DFT results

Sc₄AgAl₃ (Pmmm, No. 47); DFT (r2SCAN); ΔEf -0.42 eV atom⁻¹
MgZrRuRh (F-43m, No. 216); r²SCAN-L; ΔEf -0.58 eV atom⁻¹